{"formula": "monoclinic wolframite-type CuWO4", "sg": "P2/c", "case": "+1% (010) biaxial strain", "xc": "r2SCAN", "remark": "not the ground state", "lowest q = 0 optical phonon frequency ν_opt (minus sign if imaginary) [cm⁻¹]": 91.60}
{"formula": "cubic KSrBi", "sg": "F-43m", "xc": "r2SCAN", "lowest q = 0 optical phonon frequency ν_opt (minus sign if imaginary) [cm⁻¹]": 93.41, "mean phonon thermal conductivity κph at a temperature of 300 K [W/(m·K)]": 2.622, "direction-averaged lattice contribution to the thermal conductivity at room temperature with every element isotopically pure [W/(m·K)]": 2.631}